DFT results

compound	space group	system	method	remark	enthalpy of formation [eV atom⁻¹]
hexagonal TiWAl	P6_3/mmc, No. 194	-	DFT (LDA)	-	-0.2
tetragonal Gd4Si2O7S3	I4_1/amd, No. 141	-	DFT-r2SCAN	-	-3.1
orthorhombic Mg2InN	Cmcm, No. 63	-	DFT-r2SCAN	-	-0.6
monoclinic RbTlSiTe2S	C2/m, No. 12	-	r²SCAN+rVV10	-	-0.7
trigonal NaSrAlF6	P312, No. 149	-	DFT-PBEsol	-	-3.5
Ni2Si0.75Ge0.25O4	Fd-3m, No. 227	random solid solution	r²SCAN+U	-	-1.9
hexagonal ThTe2 (thorium ditelluride)	P-62m, No. 189	-	r²SCAN+rVV10	-	-1.4
orthorhombic Ti4C	Pmn2_1, No. 31	-	DFT-r2SCAN	-	-0.4
CuNi4Zn5	P4/mmm	-	LAK	doubtful: it includes the strain energy of another functional's geometry	-0.1
BaAg2SiSeS3	Cm	-	DFT-r2SCAN	-	-1.0
rhombohedral La8GeTe4S3	R-3m, No. 166	-	r²SCAN+rVV10	-	-2.0
monoclinic MoPt2Se4STe	Cm, No. 8	-	DFT-PBEsol	-	-0.3
tetragonal La2Fe3IrGe4	P-4m2, No. 115	-	DFT-r2SCAN	-	-0.5
RbReCl6	R-3	-	DFT-r2SCAN	-	-1.2
titanium tin carbide MAX phase	-	-	HSEsol	-	-0.9
trigonal LiScPuCl6	P-31c, No. 163	-	r²SCAN+U	-	-2.3
monoclinic KLi2Al3Si2O10	C2, No. 5	-	DFT-r2SCAN	-	-3.0
MgNiAu6	P4/mmm	-	DFT-r2SCAN	-	-0.1
Sr2SSe	P4/mmm	-	PET-OMAD-S (machine-learned potential)	-	-2.1
hexagonal Ca2Ni12As7	P-6, No. 174	-	DFT-r2SCAN	-	-0.5
monoclinic C8H8Br4	P2_1/c, No. 14	-	r²SCAN+rVV10	-	0.0
tetragonal K2YbMgP2	P-4m2, No. 115	-	r²SCAN+rVV10	-	-0.9
tetragonal BaLaMn2O5	P4/nmm, No. 129	-	r²SCAN+U	-	-2.8
tetragonal Ta5WCo4	P4/mmm, No. 123	-	DFT-PBEsol	-	-0.1